First-principles data

We ran DFT-r2SCAN on rhombohedral GdYTi₃N₅ (R3m, no. 160) and found that its bulk modulus is 230 GPa.
When Pb3O2(SO4) (P21/m) is calculated with r²SCAN+rVV10, the bulk modulus is 54 GPa.
When Ag3SbO4 (P-43n) is calculated with SevenNet-0 (machine-learned potential), the bulk modulus is 73 GPa.
We ran DFT-PBEsol on cubic Mo (Im-3m, no. 229) (at 2.5 GPa) and found that its bulk modulus is 292 GPa. When Mo (Im-3m) at ambient pressure is measured, the bulk modulus is 261.2 GPa.
When tetragonal PtS is calculated with PET-OMAD-S (machine-learned potential), the bulk modulus is 135 GPa.
When tetragonal Ru₂IrO₆ (P4₂/mnm, no. 136) is calculated with DFT-PBE, the bulk modulus is 261 GPa.
When Li3Cu (Pm-3m) is calculated with DFT-PBEsol, the bulk modulus is 28 GPa.
We ran rigid-ion Morse (force field) on Mg2TiSnO6 (R3) and found that its bulk modulus is 156 GPa.
When cubic Zr (Fm-3m, no. 225) is calculated with PET-MAD-S 1.6 (machine-learned potential), the bulk modulus is 73 GPa. As measured, Zr (P63/mmc) has a bulk modulus of 89 GPa.
We ran PET-OMAD-S (machine-learned potential) on gamma-VH₂ (Fm-3m, no. 225) and found that its bulk modulus is 167 GPa.
We ran DFT-PBEsol on AlB2-type HfB₂ (at 2.5 GPa) and found that its bulk modulus is 274 GPa. When HfB2 (P6/mmm) at ambient pressure is measured, the bulk modulus is 222 GPa.
We ran r²SCAN+U on NiCl2 (Fd-3m) and found that its bulk modulus is 37 GPa. In the lab, NiCl2 (R-3m) shows a bulk modulus of 25.3 GPa.
When hexagonal SmLuO₃ (P6₃cm, no. 185) is calculated with DFT-r2SCAN, the bulk modulus is 148 GPa.
When hexagonal YIrGa (P-62m, no. 189) (spin-paired calculation) is calculated with DFT-r2SCAN, the bulk modulus is 130 GPa.
When cubic CrAl (Pm-3m, no. 221) is calculated with DFT-r2SCAN, the bulk modulus is 108 GPa.
When orthorhombic La₂GeAs (Cmcm, no. 63) is calculated with DFT-r2SCAN, the bulk modulus is 66 GPa.
We ran DFT-r2SCAN on tetragonal LiGd₅Tl₂N₂ (P4/mmm, no. 123) and found that its bulk modulus is 81 GPa.
We ran PET-OMAD-S (machine-learned potential) on cubic SnC₇ (P-43m, no. 215) and found that its bulk modulus is 274 GPa.
We ran PET-OMAD-S (machine-learned potential) on Heusler ScNi₂Sn and found that its bulk modulus is 133 GPa.
When cubic Pd₃Rh (Pm-3m, no. 221) is calculated with DFT-PBEsol, the bulk modulus is 228 GPa.
When tetragonal CaCdO₂ (P4/mmm, no. 123) is calculated with DFT-PBEsol, the bulk modulus is 128 GPa.
When hexagonal CaRh₆As₄ (P-6m2, no. 187) is calculated with DFT-PBE, the bulk modulus is 170 GPa.
When AlGa3SbAs3 (R3m) is calculated with GFN1-xTB (tight binding), the bulk modulus is 58 GPa.
When tetragonal SrPt₂As₂ (P4/nmm, no. 129) is calculated with DFT-r2SCAN, the bulk modulus is 111 GPa.